Task: estimate the r2SCAN+rVV10 result for Nb2Se3S (P3m1).
Answer: average net Bader charge per Nb atom 1.58 e, average net Bader charge per Se atom -0.75 e and average net Bader charge per S atom -0.92 e